According to r2SCAN + spin-orbit coupling, Ge1 Mn1 O6 Sn1 (P4₂nm, No. 102) has an anisotropy constant K of -0.13 MJ/m³, a magnetocrystalline anisotropy energy of -0.072 meV per magnetic atom and a μ₀M_spin of 0.38 T.
At the r2SCAN + spin-orbit coupling level, Ni4 Pt1 V1 (P2₁/m, No. 11) shows an anisotropy constant K of 1.19 MJ/m³, a magnetocrystalline anisotropy energy of 0.26 meV per magnetic atom, a magnetic hardness parameter of 5.53, an upper limit of the energy product of 10 kJ/m³ and a μ₀M_spin of 0.22 T.
At the r2SCAN + spin-orbit coupling level, TlMnCl3 (Pnma) shows an anisotropy constant K of 0.052 MJ/m³ and a magnetocrystalline anisotropy energy of 0.040 meV per magnetic atom.
According to r2SCAN + spin-orbit coupling, Cr1 Pd1 Se4 (C2/m, No. 12) has an anisotropy constant K of 0.65 MJ/m³ and a magnetocrystalline anisotropy energy of 0.50 meV per magnetic atom.
According to r2SCAN + spin-orbit coupling, B3 Cr3 Pd1 (Cmcm, No. 63) has an anisotropy constant K of 1.05 MJ/m³ and a magnetocrystalline anisotropy energy of 0.15 meV per magnetic atom.
At the r2SCAN + spin-orbit coupling level, Cl6 Li1 Mn2 Tl1 (C2/c, No. 15) shows an anisotropy constant K of 0.026 MJ/m³ and a magnetocrystalline anisotropy energy of 0.022 meV per magnetic atom.
According to r2SCAN + spin-orbit coupling, Ca1 Ni2 Pt1 (R-3m, No. 166) has an anisotropy constant K of 1.28 MJ/m³ and a μ₀M_spin of 0.19 T.
At the r2SCAN + spin-orbit coupling level, Fe4 Pd2 Pt1 Rh2 (C2/m, No. 12) shows an anisotropy constant K of 1.71 MJ/m³, a magnetocrystalline anisotropy energy of 0.33 meV per magnetic atom, a μ₀H_a of 2.9 T, a magnetic hardness parameter of 1.00, an upper limit of the energy product of 425 kJ/m³ and a μ₀M_spin of 1.46 T.
At the r2SCAN + spin-orbit coupling level, Fe3 Pd2 Rh3 (Immm, No. 71) shows an anisotropy constant K of 0.73 MJ/m³, a magnetocrystalline anisotropy energy of 0.17 meV per magnetic atom, a μ₀H_a of 1.2 T, a magnetic hardness parameter of 0.65, an upper limit of the energy product of 433 kJ/m³ and a μ₀M_spin of 1.48 T.
At the r2SCAN + spin-orbit coupling level, Ga1 Mn1 Se3 (C2/m, No. 12) shows an anisotropy constant K of 0.30 MJ/m³ and a magnetocrystalline anisotropy energy of 0.23 meV per magnetic atom.
According to r2SCAN + spin-orbit coupling, Al2 Ir1 Mn2 Ni2 Pt1 (P-4m2, No. 115) has an anisotropy constant K of -0.43 MJ/m³, a magnetocrystalline anisotropy energy of -0.072 meV per magnetic atom and a μ₀M_spin of 1.07 T.
At the r2SCAN + spin-orbit coupling level, Cu2 Ir1 Pt1 (R-3m, No. 166) shows an anisotropy constant K of -5.08 MJ/m³, a magnetocrystalline anisotropy energy of -1.7 meV per magnetic atom and a μ₀M_spin of 0.10 T.
According to r2SCAN + spin-orbit coupling, Cr1 Ta14 Ti1 (Cmmm, No. 65) has an anisotropy constant K of 0.30 MJ/m³ and a magnetocrystalline anisotropy energy of 0.53 meV per magnetic atom.
According to r2SCAN + spin-orbit coupling, Ni2 Pt3 Ru1 (Cmmm, No. 65) has an anisotropy constant K of 6.60 MJ/m³, a magnetocrystalline anisotropy energy of 1.1 meV per magnetic atom, a μ₀H_a of 36 T, a magnetic hardness parameter of 6.26, an upper limit of the energy product of 42 kJ/m³ and a μ₀M_spin of 0.46 T.
According to r2SCAN + spin-orbit coupling, Cr2 Na3 S6 Sc1 (C2/m, No. 12) has an anisotropy constant K of 0.00 MJ/m³ and a magnetocrystalline anisotropy energy of 0.00 meV per magnetic atom.
According to r2SCAN + spin-orbit coupling, La2Fe7 (R-3m) has an anisotropy constant K of -1.72 MJ/m³, a magnetocrystalline anisotropy energy of -0.23 meV per magnetic atom and a μ₀M_spin of 1.29 T.
At the r2SCAN + spin-orbit coupling level, Ga4 V2 Y1 (I4/mmm, No. 139) shows an anisotropy constant K of -0.27 MJ/m³ and a magnetocrystalline anisotropy energy of -0.10 meV per magnetic atom.
At the r2SCAN + spin-orbit coupling level, Ga3 Ni12 Sn1 (P4/mmm, No. 123) shows an anisotropy constant K of -0.077 MJ/m³, a magnetocrystalline anisotropy energy of -0.0080 meV per magnetic atom and a μ₀M_spin of 0.20 T.
At the r2SCAN + spin-orbit coupling level, As1 Cr4 Ge1 N2 (P-6m2, No. 187) shows an anisotropy constant K of -0.51 MJ/m³ and a magnetocrystalline anisotropy energy of -0.076 meV per magnetic atom.
At the r2SCAN + spin-orbit coupling level, Co1 K2 O4 Rb1 (I-42m, No. 121) shows an anisotropy constant K of 1.67 MJ/m³ and a magnetocrystalline anisotropy energy of 1.5 meV per magnetic atom.
At the r2SCAN + spin-orbit coupling level, B2 Co5 Hf1 (Immm, No. 71) shows an anisotropy constant K of 0.48 MJ/m³, a magnetocrystalline anisotropy energy of 0.050 meV per magnetic atom, a magnetic hardness parameter of 0.93, an upper limit of the energy product of 139 kJ/m³ and a μ₀M_spin of 0.84 T.
At the r2SCAN + spin-orbit coupling level, TlMnCr2O8 (C2/m) shows an anisotropy constant K of 0.67 MJ/m³ and a magnetocrystalline anisotropy energy of 0.79 meV per magnetic atom.
According to r2SCAN + spin-orbit coupling, Co3 Ni1 (P2₁/m, No. 11) has an anisotropy constant K of 0.29 MJ/m³, a magnetic hardness parameter of 0.37, an upper limit of the energy product of 432 kJ/m³ and a μ₀M_spin of 1.66 T.
According to r2SCAN + spin-orbit coupling, Mn4 Sc1 Ta1 (R3m, No. 160) has an anisotropy constant K of 3.30 MJ/m³, a magnetocrystalline anisotropy energy of 0.46 meV per magnetic atom, a μ₀H_a of 15 T, a magnetic hardness parameter of 3.75, an upper limit of the energy product of 59 kJ/m³ and a μ₀M_spin of 0.54 T.